DFT results

According to hybrid DFT (HSE06), RbNa2B3O6 (Cc) has a cell volume (48 atoms) of 647.0 Å³.

At the DFT (PBEsol) level, Mg3SnSe2Te2 (No. 160) shows a cell volume (hexagonal axes) of 588.4 Å³ and a number of formula units Z of 3.

At the DFT (r2SCAN) level, K4BN2Cl (No. 12) shows a cell volume (80 atoms) of 1884 Å³.

According to CHGNet 0.3.0+D3(BJ) (machine-learned potential), Li2TaAsO6 (R3) has a cell volume (hexagonal axes) of 308.3 Å³ and a number of atoms in the cell of 30.

According to EAM (force field), TiMoCo6 (P4/mmm) has a cell volume of 99.77 Å³ and a number of atoms in the cell of 8.

At the Stillinger-Weber (force field) level, zinc(II) selenide (No. 181) shows a cell volume (6 atoms) of 129.7 Å³.

According to MACE-MPA-0 (machine-learned potential), ordered Mg0.5Zn0.5O (No. 33) has a cell volume of 195.7 Å³, a number of atoms in the cell of 16 and a volume per atom of 12.23 Å³.

At the r2SCAN+rVV10 level, NiCu4Al5 (P4/mmm) shows a cell volume of 125.6 Å³, a number of formula units Z of 1 and a volume per atom of 12.56 Å³.

At the r2SCAN+rVV10 level, tungsten telluride (No. 31) shows a cell volume of 317.0 Å³, a number of formula units Z of 4 and a volume per atom of 26.42 Å³.

At the r2SCAN+rVV10 level, Ca5MnSe6 (No. 12) shows a cell volume (Z = 2) of 594.5 Å³ and a volume per atom of 24.77 Å³.

According to r2SCAN-L, HgZn3Se4 (No. 215) has a cell volume of 196.8 Å³, a number of formula units Z of 1 and a volume per atom of 24.60 Å³.

At the DFT (r2SCAN) level, In7As5Sb2 (R3m) shows a cell volume (hexagonal axes, 42 atoms) of 1277 Å³.

According to DFT (r2SCAN), TaWAl6 (No. 123) has a cell volume (8 atoms) of 122.2 Å³.

At the PET-MAD-S 1.6 (machine-learned potential) level, Ru3ZnAl4 (No. 47) shows a cell volume (Z = 1) of 107.9 Å³ and a volume per atom of 13.49 Å³.

At the DFT (r2SCAN) level, hexagonal WC (P-6m2) shows a cell volume of 20.93 Å³ and a number of formula units Z of 1.

At the DFT (r2SCAN) level, Mn3Ir5 (No. 65) shows a cell volume (16 atoms) of 220.3 Å³ and a volume per atom of 13.77 Å³.